When a-Zn$_{0.69}$Ga$_{0.22}$In$_{0.09}$O$_{1.16}$ is calculated with r2SCAN with HSE06's shift (remark: a learned potential made the glass), the refractive index at 633 nm is 2.019. We ran PBEsol on Fe5Zn4Si (P4/mmm) and found that its formation energy is -0.08 eV per atom. We ran r2SCAN+SOC on BaZnPb (P63/mmc) (remark: The undoped crystal's own electrons and holes change the coefficient by 10 μV/K or more up to 10²⁰ per cm³ at 300 K, up to 10²⁰ at 600 K and up to 10²¹ at 900 K, and the second set's often at heavier doping and lower temperature too. Those values, of which some even have their sign reversed, hang on the overlap, and on giving electrons and holes the same relaxation time. r2SCAN can close a real gap) and found that its undoped conductivity over relaxation time (300 K) is 28 ×10¹⁸ per Ω m s, its undoped conductivity over relaxation time (600 K) is 29 ×10¹⁸ per Ω m s and its undoped conductivity over relaxation time (900 K) is 32 ×10¹⁸ per Ω m s. When the magnesium manganese gallium oxide MgMnGaO$_{4}$ (P4$_{1}$22, No. 91) is calculated with r2SCAN+U and HSE06, the largest longitudinal e is 0.00 C/m², the largest longitudinal d is 0.0 pC/N, the largest shear d is 0.0 pC/N, the size of hydrostatic d is 0.0 pC/N, the largest longitudinal g is 0.0 mV m/N and the largest thickness coupling k2 is 0.0 %. We ran r2SCAN+rVV10 on a-La$_{0.37}$Hf$_{0.34}$Al$_{0.29}$O$_{1.67}$ (remark: a learned potential made the glass; this method failed its lab check; its conductivities tend to be low) and found that its Allen-Feldman thermal conductivity at 300 K is 0.743 W/(m K) and its thermal diffusivity at 300 K is 0.330 mm²/s. When Si vacancy in NaSi (C2/c) (site 8f at 0.06 0.2 0.69) is calculated with r2SCAN with HSE06 band edges, the transition level above valence band (+2/+1) is 0.17 eV, the transition level below conduction band (+2/+1) is 1.51 eV, the transition level above valence band (+1/0) is 0.62 eV, the transition level below conduction band (+1/0) is 1.05 eV, the transition level above valence band (0/-1) is 1.46 eV and the transition level below conduction band (0/-1) is 0.22 eV. When NaBaPS$_{4}$ (P2$_{1}$/m, No. 11) is calculated with r2SCAN+rVV10, the nearest neighbours (P–S) is 2.02 Å, the nearest neighbours (Na–S) is 2.92 Å and the nearest neighbours (Ba–S) is 3.17 Å. When the VRh/ZnO (0001) interface is calculated with r2SCAN with HSE06 band edges (remark: this method failed its lab check), the electron barrier is -0.28 eV and the hole barrier is 2.78 eV.